DFT-r2SCAN run on Ca₂ZnGe₃ in P6₃/mmc finished: E_hull = 17 meV atom⁻¹, E_coh = 3.45 eV per atom, density of states at the Fermi level = 0.11 per eV per atom, bare linear specific-heat coefficient γ_b = 1.62 mJ/(mol K²), ρ_calc = 4.52 g/cm³
DFT-r2SCAN run on Hf₄C₃P in R3̄m finished: E_hull = 21 meV atom⁻¹, E_coh = 7.61 eV per atom, density of states at the Fermi level = 0.13 per eV per atom, bare linear specific-heat coefficient γ_b = 2.48 mJ/(mol K²), ρ_calc = 11.77 g/cm³, formation energy per atom including spin-orbit coupling = -1.152 eV per atom
DFT-r2SCAN run on CoPdPtAu in P4mm finished: E_hull = 73 meV atom⁻¹, E_coh = 4.53 eV per atom, density of states at the Fermi level = 0.54 per eV per atom, bare linear specific-heat coefficient γ_b = 5.12 mJ/(mol K²), ρ_calc = 15.56 g/cm³, formation energy per atom including spin-orbit coupling = -0.047 eV per atom
DFT-r2SCAN run on Ni₉PdSb₂ in P4/mmm finished: E_hull = 86 meV atom⁻¹, E_coh = 4.29 eV per atom, density of states at the Fermi level = 0.79 per eV per atom, bare linear specific-heat coefficient γ_b = 22.2 mJ/(mol K²), ρ_calc = 9.88 g/cm³, formation energy per atom including spin-orbit coupling = -0.032 eV per atom
DFT-r2SCAN run on ZrTi₂Ni₂Pd₂As₄ in Pm finished: E_hull = 20 meV atom⁻¹, E_coh = 4.80 eV per atom, density of states at the Fermi level = 0.17 per eV per atom, bare linear specific-heat coefficient γ_b = 4.3 mJ/(mol K²), ρ_calc = 7.65 g/cm³
DFT-r2SCAN run on V₁₁Fe in Immm finished: E_hull = 8 meV atom⁻¹, E_coh = 4.70 eV per atom, density of states at the Fermi level = 1.20 per eV per atom, bare linear specific-heat coefficient γ_b = 34.1 mJ/(mol K²), ρ_calc = 6.52 g/cm³
DFT-r2SCAN run on HfZr₁₄Nb in Amm2 finished: E_hull = 60 meV atom⁻¹, E_coh = 5.72 eV per atom, density of states at the Fermi level = 1.01 per eV per atom, bare linear specific-heat coefficient γ_b = 38.1 mJ/(mol K²), ρ_calc = 6.96 g/cm³, formation energy per atom including spin-orbit coupling = 0.053 eV per atom
DFT-r2SCAN run on Rh₆Zn₅Al in Cmmm finished: E_hull = 0.0 meV atom⁻¹, E_coh = 4.22 eV per atom, density of states at the Fermi level = 0.38 per eV per atom, bare linear specific-heat coefficient γ_b = 10.9 mJ/(mol K²), ρ_calc = 10.13 g/cm³
DFT-r2SCAN run on Sc₄TiN₅ in I4/mmm finished: E_hull = 15 meV atom⁻¹, E_coh = 6.60 eV per atom, density of states at the Fermi level = 0.15 per eV per atom, bare linear specific-heat coefficient γ_b = 3.6 mJ/(mol K²), ρ_calc = 4.52 g/cm³
DFT-r2SCAN run on Sc₂HfAl in P4/mmm finished: E_hull = 66 meV atom⁻¹, E_coh = 4.72 eV per atom, density of states at the Fermi level = 0.83 per eV per atom, bare linear specific-heat coefficient γ_b = 7.80 mJ/(mol K²), ρ_calc = 5.74 g/cm³, formation energy per atom including spin-orbit coupling = -0.220 eV per atom
DFT-r2SCAN run on CoInSn in F4̄3m finished: E_hull = 82 meV atom⁻¹, E_coh = 3.39 eV per atom, density of states at the Fermi level = 0.66 per eV per atom, bare linear specific-heat coefficient γ_b = 4.68 mJ/(mol K²), ρ_calc = 8.33 g/cm³, formation energy per atom including spin-orbit coupling = 0.075 eV per atom
DFT-r2SCAN run on MgIr₂Sn in P4/mmm finished: E_hull = 108 meV atom⁻¹, E_coh = 5.08 eV per atom, density of states at the Fermi level = 0.50 per eV per atom, bare linear specific-heat coefficient γ_b = 4.72 mJ/(mol K²), ρ_calc = 13.83 g/cm³, formation energy per atom including spin-orbit coupling = -0.247 eV per atom